{"formula": "P212121 Ag2GeO3(011) on P42/mnm ZnF2(100)", "xc": "r2SCAN+rVV10 with HSE06 band edges", "valence offset (film less substrate) [eV]": 2.57, "conduction offset (film less substrate) [eV]": -2.34}
{"formula": "tetragonal Sr2ZnN2(001) on top of cubic Si(100), lattice match 2", "xc": "r2SCAN+rVV10 with HSE06 band edges", "valence offset (film less substrate) [eV]": 0.000277, "conduction offset (film less substrate) [eV]": 0.505}
{"formula": "4H-CdBr2(0001) [4H polytype] on top of trigonal La2O2Se(0001), lattice match 2", "xc": "r2SCAN+rVV10 with HSE06 band edges", "valence offset (film less substrate) [eV]": -3.05, "conduction offset (film less substrate) [eV]": -2.43}
{"formula": "rock-salt LiF(100) on top of trigonal Pr2O3(0001)", "xc": "r2SCAN+rVV10 with HSE06 band edges", "remark": "4f levels left out", "valence offset (film less substrate) [eV]": -3.07, "conduction offset (film less substrate) [eV]": 3.59}
{"formula": "tetragonal ZnSnAs2(100) on top of chalcopyrite MgGeP2(001)", "xc": "HSE06", "remark": "not checked against measurements", "valence offset (film less substrate) [eV]": 0.77, "conduction offset (film less substrate) [eV]": -0.65}
{"formula": "Fm-3m RbF(100) on P21/m PbTi3O7(001)", "xc": "r2SCAN+rVV10 with HSE06 band edges", "valence offset (film less substrate) [eV]": -2.44, "conduction offset (film less substrate) [eV]": 2.01}
{"formula": "cubic SrCl2(111) on top of monoclinic Te2O5(10-1)", "xc": "r2SCAN+rVV10 with HSE06 band edges", "valence offset (film less substrate) [eV]": 0.495, "conduction offset (film less substrate) [eV]": 3.81}
{"formula": "zinc-blende ZnTe(110) on top of chalcopyrite CuInTe2(110)", "xc": "r2SCAN+rVV10 with HSE06 band edges", "valence offset (film less substrate) [eV]": -0.371, "conduction offset (film less substrate) [eV]": 0.832}
{"formula": "chalcopyrite MgGeP2(101) on top of tetragonal AgGaS2(101), lattice match 3", "xc": "r2SCAN+rVV10", "remark": "this method missed its lab check", "valence offset (film less substrate) [eV]": -0.25, "conduction offset (film less substrate) [eV]": -0.15}
{"formula": "SiO2(101) [P4_12_12] on top of rhombohedral YOF(0001)", "xc": "r2SCAN+rVV10 with HSE06 band edges", "valence offset (film less substrate) [eV]": -1.78, "conduction offset (film less substrate) [eV]": -0.880}
{"formula": "tetragonal CuAlSe2(110) on top of tetragonal MgSiAs2(110)", "xc": "r2SCAN+rVV10 with dielectric-dependent hybrid r2SCAN band edges", "remark": "this method missed its lab check", "valence offset (film less substrate) [eV]": -0.13, "conduction offset (film less substrate) [eV]": 0.45}
{"formula": "cubic NaF(100) on top of cubic PbS(100)", "xc": "r2SCAN+rVV10 with HSE06 band edges", "valence offset (film less substrate) [eV]": -4.37, "conduction offset (film less substrate) [eV]": 4.02}